Calculated properties

[r²SCAN+U shifted to the HSE06 gap] Rb8Co3O8 (space group #12): refractive index at long wavelengths = 1.70, electronic permittivity = 2.89, refractive index at 589 nm = 1.75, birefringence at long wavelengths = 0.170, birefringence at 589 nm = 0.204, Abbe number = 20